DFT results

Ru2 Ta1 Zr1 (P4/mmm) was studied in PBEsol+DMFT, where its electronic specific-heat coefficient γ equals 7.952 mJ/(mol K²). Within PBEsol+DMFT, Al6MoWCo4 (I4/mmm) (on the lattice of Ti6MoWCo4) is found to have an electronic specific-heat coefficient γ of 56.00 mJ/(mol K²). Within r²SCAN+U, Ca1 Mn1 O6 Sb1 (P-31c) is found to have a vibrational contribution to the entropy at 50 K of 11.7 J/(mol K), a vibrational contribution to the entropy at 100 K of 41.4 J/(mol K), a vibrational contribution to the entropy at 200 K of 109.8 J/(mol K), a vibrational contribution to the entropy at 298 K of 171.0 J/(mol K), a vibrational contribution to the entropy at 600 K of 306.0 J/(mol K) and a vibrational contribution to the entropy at 1000 K of 415.8 J/(mol K). Ag2 Ge4 Hf1 Ti1 (P4mm) was studied in r2SCAN meta-GGA, where its E_above_hull equals 130 meV atom⁻¹, its atomization energy per atom equals 4.27 eV atom⁻¹, its total DOS at the Fermi energy equals 0.40 per eV per atom, its γ_bare equals 7.52 mJ/(mol K²), its mass density equals 8.87 g/cm^3 and its SOC-corrected formation energy equals -0.236 eV atom⁻¹.